First-principles data

## Ge1 Ni5 (space group C2/m, no. 12), (100) surface plane, 7.4 Å film
r²SCAN results
mean nearest-neighbour distance: 2.390 Å
extent of the slab's atomic coordinates along the surface normal: 5.954 Å
separation of the closest pair of atoms: 2.349 Å

## Bi2ZrO5 (space group Cmc21), on the lattice of Bi2TiO5
GGA-PBEsol results
mean nearest-neighbour distance: 2.056 Å
average nearest-neighbor distance at the 4-coordinate Zr site: 1.958 Å

## Cd2 Mg1 Se6 Zn3 (space group P3m1, no. 156), on the lattice of MgCd2Zn3S6
r²SCAN results
mean nearest-neighbour distance: 2.404 Å
average nearest-neighbor distance at the 4-coordinate Se site: 2.428 Å

## cobalt digermanide (CoGe2) (space group C2/m, no. 12), (100) surface plane, 3.6 Å film
r²SCAN results
mean nearest-neighbour distance: 2.319 Å
extent of the slab's atomic coordinates along the surface normal: 1.781 Å
separation of the closest pair of atoms: 2.318 Å